Simulation summary

formula, method, valence offset (film less substrate) [eV], conduction offset (film less substrate) [eV]
F-43m ZnS(110) on P31c Si3N4(10-10), r2SCAN+rVV10 with HSE06 band edges, 0.572, -2.17
cubic ScF3(100) on perovskite CaSnO3(010), r2SCAN+rVV10 with HSE06 band edges, -2.34, 2.24
orthorhombic GeS(100) on monoclinic Al2O3(100), r2SCAN+rVV10 with HSE06 band edges, 2.64, -2.31
orthorhombic PbZrO3(001) on monoclinic Li3TaO4(001), r2SCAN+rVV10 with HSE06 band edges, 1.01, -1.61